Computed values

DFT-PBE run on LiCaGaAs2 (P3m1) finished: unit cell volume = 110.0 Å³, number of atoms in the cell = 5